Simulation summary

a-As₅Se₆₃Te₃₂ was studied in r2SCAN+rVV10 (remark: a learned potential made the glass), where its harmonic vibrational heat capacity per unit mass at 500 K equals 0.261 J g⁻¹ K⁻¹ and its harmonic vibrational heat capacity per unit mass at 600 K equals 0.262 J g⁻¹ K⁻¹.